DFT results

According to r²SCAN with HSE06 band edges, interstitial F in Pb2(SO4)F2 (C2/c) (in the growth that favours it most) (remark: further charges may be stable) has a formation energy E_f of the defect with charge 0 for a Fermi level at the top of the valence band of 1.26 eV and a formation energy E_f of the defect with charge -1 for a Fermi level at the top of the valence band of 2.19 eV.